First-principles data

indium oxide InO (I4/mmm), hole transport
functional: r²SCAN with spin–orbit coupling
Seebeck coefficient at 900 K (doping 1e+18 per cm³): 648 μV/K
Seebeck coefficient at 900 K (doping 1e+19 per cm³): 460 μV/K
Seebeck coefficient at 900 K (doping 1e+20 per cm³): 265 μV/K
Seebeck coefficient at 900 K (doping 1e+21 per cm³): 97 μV/K

BaYGe₄N₇ (P6₃mc), hole transport
functional: r²SCAN with spin–orbit coupling
Seebeck coefficient at 900 K (doping 1e+18 per cm³): 800 μV/K
Seebeck coefficient at 900 K (doping 1e+19 per cm³): 601 μV/K
Seebeck coefficient at 900 K (doping 1e+20 per cm³): 403 μV/K
Seebeck coefficient at 900 K (doping 1e+21 per cm³): 204 μV/K

stannite Cu₂CdSnTe₄, hole transport
functional: r²SCAN with spin–orbit coupling
remark: The undoped crystal's own electrons and holes change the coefficient by 10 μV/K or more up to 10¹⁹ per cm³ at 300 K, up to 10²⁰ at 600 K and up to 10²⁰ at 900 K, and the second set's often at heavier doping and lower temperature too. Those values, of which some even have their sign reversed, hang on the gap, and on giving electrons and holes the same relaxation time. r2SCAN usually makes a gap too narrow. HSE06 gives these bands a gap of 0.51 eV
Seebeck coefficient at 900 K (doping 1e+18 per cm³): -39 μV/K
Seebeck coefficient at 900 K (doping 1e+19 per cm³): -16 μV/K
Seebeck coefficient at 900 K (doping 1e+20 per cm³): 140 μV/K
Seebeck coefficient at 900 K (doping 1e+21 per cm³): 97 μV/K

strontium lanthanum tantalum oxide Sr₂LaTa₃O₁₁ (Immm), negative charge carriers (e⁻)
functional: HSE06 with spin–orbit coupling
Seebeck coefficient at 900 K (doping 1e+18 per cm³): -719 μV/K
Seebeck coefficient at 900 K (doping 1e+19 per cm³): -521 μV/K
Seebeck coefficient at 900 K (doping 1e+20 per cm³): -325 μV/K
Seebeck coefficient at 900 K (doping 1e+21 per cm³): -145 μV/K

thallium tin oxide Tl₂SnO₃ (Pnma), hole transport
functional: HSE06 with spin–orbit coupling
Seebeck coefficient at 900 K (doping 1e+18 per cm³): 662 μV/K
Seebeck coefficient at 900 K (doping 1e+19 per cm³): 464 μV/K
Seebeck coefficient at 900 K (doping 1e+20 per cm³): 265 μV/K
Seebeck coefficient at 900 K (doping 1e+21 per cm³): 72 μV/K

CaSiTeO₆ (P312), negative charge carriers (e⁻)
functional: HSE06 with spin–orbit coupling
Seebeck coefficient at 900 K (doping 1e+18 per cm³): -566 μV/K
Seebeck coefficient at 900 K (doping 1e+19 per cm³): -369 μV/K
Seebeck coefficient at 900 K (doping 1e+20 per cm³): -184 μV/K
Seebeck coefficient at 900 K (doping 1e+21 per cm³): -56 μV/K

alpha-Si₃N₄, negative charge carriers (e⁻)
functional: r²SCAN with spin–orbit coupling
Seebeck coefficient at 900 K (doping 1e+18 per cm³): -693 μV/K
Seebeck coefficient at 900 K (doping 1e+19 per cm³): -495 μV/K
Seebeck coefficient at 900 K (doping 1e+20 per cm³): -301 μV/K
Seebeck coefficient at 900 K (doping 1e+21 per cm³): -137 μV/K

Sr₂SnO₂Se₂ (C2/m), negative charge carriers (e⁻)
functional: HSE06 with spin–orbit coupling
Seebeck coefficient at 900 K (doping 1e+18 per cm³): -720 μV/K
Seebeck coefficient at 900 K (doping 1e+19 per cm³): -523 μV/K
Seebeck coefficient at 900 K (doping 1e+20 per cm³): -332 μV/K
Seebeck coefficient at 900 K (doping 1e+21 per cm³): -160 μV/K

Cd₂(SO₄)(OH)₂ (C2/c), hole transport
functional: r²SCAN with spin–orbit coupling
Seebeck coefficient at 900 K (doping 1e+18 per cm³): 780 μV/K
Seebeck coefficient at 900 K (doping 1e+19 per cm³): 582 μV/K
Seebeck coefficient at 900 K (doping 1e+20 per cm³): 385 μV/K
Seebeck coefficient at 900 K (doping 1e+21 per cm³): 194 μV/K

Ba4O3F2 (C2/m), electrons
functional: r²SCAN with spin–orbit coupling
Seebeck coefficient at 900 K (doping 1e+18 per cm³): -658 μV/K
Seebeck coefficient at 900 K (doping 1e+19 per cm³): -460 μV/K
Seebeck coefficient at 900 K (doping 1e+20 per cm³): -264 μV/K
Seebeck coefficient at 900 K (doping 1e+21 per cm³): -85 μV/K

Cu₂HgSiS₄ (Pmn2₁), negative charge carriers (e⁻)
functional: r²SCAN with spin–orbit coupling
remark: The undoped crystal's own electrons and holes change the coefficient by 10 μV/K or more up to 10¹⁸ per cm³ at 900 K, and the second set's often at heavier doping and lower temperature too. Those values hang on the gap, and on giving electrons and holes the same relaxation time. r2SCAN usually makes a gap too narrow. HSE06 gives these bands a gap of 1.64 eV
Seebeck coefficient at 900 K (doping 1e+18 per cm³): -373 μV/K
Seebeck coefficient at 900 K (doping 1e+19 per cm³): -275 μV/K
Seebeck coefficient at 900 K (doping 1e+20 per cm³): -132 μV/K

strontium calcium oxide SrCa₃O₄ (Pm3̄m), negative charge carriers (e⁻)
functional: r²SCAN with spin–orbit coupling
Seebeck coefficient at 900 K (doping 1e+18 per cm³): -673 μV/K
Seebeck coefficient at 900 K (doping 1e+19 per cm³): -475 μV/K
Seebeck coefficient at 900 K (doping 1e+20 per cm³): -280 μV/K
Seebeck coefficient at 900 K (doping 1e+21 per cm³): -109 μV/K